Simulation summary

compound; space group; theory; remark; highest zone-center phonon [cm-1]
Zn3S2Te; I-4m2; DFT-LDA; without LO-TO splitting; 320